Computed values

CuCrO2 (space group C2/m), neutral chromium on the copper site, 32-atom supercell
functional: PW91
total spin magnetic moment of the cell: 5 Bohr magnetons
largest local spin magnetic moment μ_spin: 3.884 Bohr magnetons

Sc5Al3N8 (space group Cmm2), neutral vacant scandium site (site 3 of 4), 32-atom supercell
functional: PBE
remark: doubtful: the moment doesn't fit the electron count, so bands are partly filled on this k-mesh
total spin magnetic moment of the cell: 1.505 Bohr magnetons
largest local spin magnetic moment μ_spin: 0.285 Bohr magnetons

Ba3Hf2SnO9 (space group P4/mmm), rubidium dopant on a barium site (site 2 of 2), 1 in every 6 substituted
functional: PBEsol
remark: doubtful
total spin magnetic moment of the cell: 0.099 Bohr magnetons
largest local spin magnetic moment μ_spin: 0.012 Bohr magnetons

Al5BN6 (space group R3), neutral B interstitial, 48-atom cell
functional: PBEsol
total spin magnetic moment of the cell: 1 Bohr magnetons
largest local spin magnetic moment μ_spin: 0.138 Bohr magnetons

Al3GaO6 (space group R3), tin dopant on an aluminum site (site 2 of 3), 8.33% Sn doping
functional: LDA
total spin magnetic moment of the cell: 0.926 Bohr magnetons
largest local spin magnetic moment μ_spin: 0.631 Bohr magnetons

Ge3Si3N8 (space group P-6), neutral vacant silicon site, 28-atom supercell
functional: PBEsol
remark: doubtful: the moment doesn't fit the electron count, so bands are partly filled on this k-mesh
total spin magnetic moment of the cell: 3.335 Bohr magnetons
largest local spin magnetic moment μ_spin: 0.604 Bohr magnetons

PtS2, aluminum dopant on a platinum site in a sheet, 14.3% Al doping
functional: PBE
remark: doubtful
total spin magnetic moment of the cell: 0.000 Bohr magnetons
largest local spin magnetic moment μ_spin: 0.000 Bohr magnetons

Ga3PAsSb (space group P3m1), tin dopant on an antimony site, 1 in every 4 substituted
functional: PBE
remark: doubtful: the moment doesn't fit the electron count, so bands are partly filled on this k-mesh
total spin magnetic moment of the cell: 0.657 Bohr magnetons
largest local spin magnetic moment μ_spin: 0.118 Bohr magnetons

calcite-type AlBO3, phosphorus dopant on an oxygen site, 4.17% P doping
functional: PBE
total spin magnetic moment of the cell: 1 Bohr magnetons
largest local spin magnetic moment μ_spin: 0.359 Bohr magnetons

cubic SrF2, neutral vacant strontium site, 24-atom supercell
functional: r2SCAN
total spin magnetic moment of the cell: 2 Bohr magnetons
largest local spin magnetic moment μ_spin: 0.186 Bohr magnetons

LiAuO2 (space group C2/c), cobalt dopant on a gold site, 25% Co doping
functional: PBEsol
total spin magnetic moment of the cell: 2 Bohr magnetons
largest local spin magnetic moment μ_spin: 1.493 Bohr magnetons

InGa2Al3N6 (space group Cm), neutral vacant gallium site (site 1 of 2), 36-atom supercell
functional: PBE
total spin magnetic moment of the cell: 3.001 Bohr magnetons
largest local spin magnetic moment μ_spin: 0.430 Bohr magnetons

SbPO4 (space group P21/m), Si substituting for P, 1 in 4
functional: PBE+D3(BJ)
remark: doubtful: the moment doesn't fit the electron count, so bands are partly filled on this k-mesh
total spin magnetic moment of the cell: 0.629 Bohr magnetons
largest local spin magnetic moment μ_spin: 0.110 Bohr magnetons

Ga3AlO6 (space group Cm), zinc dopant on a gallium site (site 2 of 3), 16.7% Zn doping
functional: PBE
total spin magnetic moment of the cell: 1 Bohr magnetons
largest local spin magnetic moment μ_spin: 0.098 Bohr magnetons

InGaPAs (space group Cm), silicon dopant on a phosphorus site (next to 3 Ga and 1 In), 1 in every 8 substituted
functional: PBE
remark: doubtful
total spin magnetic moment of the cell: 0.001 Bohr magnetons
largest local spin magnetic moment μ_spin: 0.000 Bohr magnetons

8H-ZnS (space group P63mc), antimony dopant on a sulfur site (site 3 of 4), 1 in every 24 substituted
functional: PBE
remark: doubtful: the moment doesn't fit the electron count, so bands are partly filled on this k-mesh
total spin magnetic moment of the cell: 0.750 Bohr magnetons
largest local spin magnetic moment μ_spin: 0.170 Bohr magnetons

cubic K2SiF6 (space group Fm-3m), neutral K vacancy, 36-atom cell
functional: MS2
total spin magnetic moment of the cell: 1 Bohr magnetons
largest local spin magnetic moment μ_spin: 0.035 Bohr magnetons

Mo2S2TeSe (space group P3m1), neutral molybdenum on the selenium site (site 2 of 2), 36-atom supercell
functional: LDA
total spin magnetic moment of the cell: 1.952 Bohr magnetons
largest local spin magnetic moment μ_spin: 1.407 Bohr magnetons

Hf3ZrO8 (space group P-4m2), bismuth dopant on a hafnium site (site 1 of 2), 8.33% Bi doping
functional: PBEsol
total spin magnetic moment of the cell: 1 Bohr magnetons
largest local spin magnetic moment μ_spin: 0.184 Bohr magnetons

CdZn6O7 (space group C2/m), neutral Zn vacancy (site 2 of 3), 42-atom cell
functional: PBE
remark: doubtful: the moment doesn't fit the electron count, so bands are partly filled on this k-mesh
total spin magnetic moment of the cell: 1.68 Bohr magnetons
largest local spin magnetic moment μ_spin: 0.109 Bohr magnetons

Mg4ZnO5 (space group R-3m), silver dopant on a zinc site, 1 in every 4 substituted
functional: PBEsol
total spin magnetic moment of the cell: 1.001 Bohr magnetons
largest local spin magnetic moment μ_spin: 0.414 Bohr magnetons

Mg2GeSiN4 (space group Pc), carbon dopant on a nitrogen site (site 3 of 4), 1 in every 16 substituted
functional: PBE
total spin magnetic moment of the cell: 0.998 Bohr magnetons
largest local spin magnetic moment μ_spin: 0.338 Bohr magnetons

α-AgGaO2 (space group R-3m), neutral vacant gallium site, 28-atom supercell
functional: PBEsol
remark: doubtful
total spin magnetic moment of the cell: 0.306 Bohr magnetons
largest local spin magnetic moment μ_spin: 0.025 Bohr magnetons

InGaSe2, neutral vacant gallium site in a sheet, 48-atom supercell
functional: LDA
remark: doubtful: the moment doesn't fit the electron count, so bands are partly filled on this k-mesh
total spin magnetic moment of the cell: 0.549 Bohr magnetons
largest local spin magnetic moment μ_spin: 0.122 Bohr magnetons

ScInSi2O7 (space group C2), cadmium dopant on an indium site, 1 in every 4 substituted
functional: PBE
total spin magnetic moment of the cell: 1 Bohr magnetons
largest local spin magnetic moment μ_spin: 0.142 Bohr magnetons

Li3Cl2Br (space group C2/m), tellurium dopant on a bromine site, 1 in every 5 substituted
functional: AM05
total spin magnetic moment of the cell: 0.998 Bohr magnetons
largest local spin magnetic moment μ_spin: 0.390 Bohr magnetons

Ga3SbAs2 (space group P3m1), neutral vacant antimony site, 24-atom supercell
functional: PBE
remark: doubtful
total spin magnetic moment of the cell: 0.444 Bohr magnetons
largest local spin magnetic moment μ_spin: 0.049 Bohr magnetons

HfZrNi2Sn2 (space group R3m), neutral zirconium on the nickel site (next to 1 Hf, 4 Sn and 3 Zr), 24-atom supercell
functional: PBE
remark: doubtful: the moment doesn't fit the electron count, so bands are partly filled on this k-mesh
total spin magnetic moment of the cell: 0.667 Bohr magnetons
largest local spin magnetic moment μ_spin: 0.336 Bohr magnetons

KS (space group P-62m), bromine dopant on a sulfur site (site 2 of 2), 5.56% Br doping
functional: PBE0
remark: doubtful
total spin magnetic moment of the cell: 1 Bohr magnetons
largest local spin magnetic moment μ_spin: 0.501 Bohr magnetons

Mo2S3Se (space group P-3m1), neutral Mo vacancy (next to 6 S), 36-atom cell
functional: PBE+D3(BJ)
remark: doubtful: the moment doesn't fit the electron count, so bands are partly filled on this k-mesh
total spin magnetic moment of the cell: 0.871 Bohr magnetons
largest local spin magnetic moment μ_spin: 0.098 Bohr magnetons

MnBr2 (space group C2/m), silver dopant on a manganese site, 1 in every 12 substituted
functional: r2SCAN+rVV10
remark: doubtful: the moment doesn't fit the electron count, so bands are partly filled on this k-mesh
total spin magnetic moment of the cell: 5.235 Bohr magnetons
largest local spin magnetic moment μ_spin: 4.472 Bohr magnetons

GeSiO4 (space group Cmmm), boron dopant on a silicon site, 1 in every 4 substituted
functional: PBEsol
remark: doubtful
total spin magnetic moment of the cell: 0.001 Bohr magnetons
largest local spin magnetic moment μ_spin: 0.000 Bohr magnetons